First-principles data

| Formula | Space group | Method | ΔHf [eV atom⁻¹] |
|---|---|---|---|
| Nd3Pt7Sb4 | C2/m, monoclinic | r2SCAN meta-GGA | -0.96 |